Computed values

When Ca7HfN6 [Ibam] is calculated with DFT-r2SCAN, the shear elastic modulus is 44.1 GPa, the E is 113 GPa, the Poisson's ratio (μ) is 0.28, the crystallographic density Dx is 3.75 g/cm^3, the B is 83.2 GPa and the Ranganathan–Ostoja-Starzewski anisotropy index is 0.44. When TaO2F [R32] is calculated with DFT-r2SCAN, the shear elastic modulus is 70 GPa and the E is 173 GPa.